## Ru<sub>2</sub>GeSi (space group P2<sub>1</sub>)
DFT-PBE results
shortest distance from Ru to its first shell of neighbours: 2.409 Å
longest distance from Ru to its first shell of neighbours: 2.985 Å